First-principles data

According to DFT (r2SCAN), the (1 1 0) InCu2Y2 surface in P4/mbm (terminated by a half-occupied layer of Y over 2 In and, on the other side, terminated by a half-occupied layer of Y over Cu) has an averaged surface energy E_surf of 1.36 J m⁻² and an average isotropic surface stress (positive = tensile) of 0.8 N/m. At the DFT (r2SCAN) level, the (100) surface of TaFeP in Pnma (ending in Ta over Ta and, on the other side, ending in Fe over P) shows an averaged surface energy E_surf of 3.00 J m⁻² and an average isotropic surface stress (positive = tensile) of 2.8 N/m. At the DFT (r2SCAN) level, the (10-11) surface of Sr3MgPtO6 in R-3c (ending in Sr over O and, on the other side, ending in O over SrMg) shows an averaged surface energy E_surf of 1.38 J m⁻², an occupied surface-state level above the bulk VBM of 0.49 eV, an empty surface state depth below EC of 1.69 eV and an average isotropic surface stress (positive = tensile) of 0.7 N/m. According to DFT (r2SCAN), the (001) surface of Ag3AuF12 in P-1 (ending in half a plane of F over F and F) has an averaged surface energy E_surf of 0.30 J m⁻² and an average isotropic surface stress (positive = tensile) of 0.3 N/m. According to DFT (r2SCAN), the (101) surface of SrAg2GeSi in I4mm (ending in half a plane of Sr over Ag and Ge and, on the other side, ending in half a plane of Sr over Ag and Si) has an averaged surface energy E_surf of 0.95 J m⁻² and an average isotropic surface stress (positive = tensile) of 0.5 N/m. At the DFT (r2SCAN) level, the (1 0 0) B2 AuY surface (terminated by Y over Au and, on the other side, terminated by Au over Y) shows an averaged surface energy E_surf of 1.40 J m⁻² and an average isotropic surface stress (positive = tensile) of 0.4 N/m. At the DFT (r2SCAN) level, the (1 0 1) double perovskite Co2YBaO5 surface in Pmma (terminated by a half-occupied layer of O over O and O) shows an averaged surface energy E_surf of 0.89 J m⁻² and an average isotropic surface stress (positive = tensile) of 1.3 N/m. At the DFT (r2SCAN) level, the (1 1 1) Heusler GaVRu2 surface (terminated by Ru over V and, on the other side, terminated by Ga over Ru) shows an averaged surface energy E_surf of 3.25 J m⁻² and an average isotropic surface stress (positive = tensile) of 3.0 N/m. According to DFT (r2SCAN), the (1 0 1) Sc3Ba4O10 surface in I4/mmm (terminated by ScO over O, ScO, O and Ba and, on the other side, terminated by O over ScO, O and Ba) has an averaged surface energy E_surf of 0.86 J m⁻² and an average isotropic surface stress (positive = tensile) of 0.8 N/m. At the DFT (r2SCAN) level, the (110) surface of Gd3ScO in Pm-3m (ending in GdScO over 2 Gd and, on the other side, ending in 2 Gd over GdScO) shows an averaged surface energy E_surf of 1.24 J m⁻² and an average isotropic surface stress (positive = tensile) of 0.5 N/m. According to r2SCAN+rVV10, the (001) surface of Zn2Sn2Sb3As in C2 (ending in half a plane of Zn over Sb) has an averaged surface energy E_surf of 0.74 J m⁻² and an average isotropic surface stress (positive = tensile) of 1.2 N/m.